{"formula": "Co2Ni9Ir", "sg": "P4/mmm", "xc": "r2SCAN", "DOS at EF [per eV per atom]": 1.13}
{"formula": "Rb2Y3BO4N2", "sg": "R-3m", "xc": "r2SCAN+U ΔSCF, scaled to measurement", "est. first 4f-to-5d transition energy of Ce(III) in absorption [eV]": 2.21}
{"formula": "Na2U3Se8", "sg": "C2/m", "xc": "r2SCAN+rVV10", "net spin moment μS from a spin-orbit calculation [μB per formula unit]": 1.86}
{"formula": "Nb3AsTe3", "sg": "P63/m", "xc": "r2SCAN", "ε′(633 nm)": 7.1, "imaginary relative permittivity (2nk) at 633 nm": 11}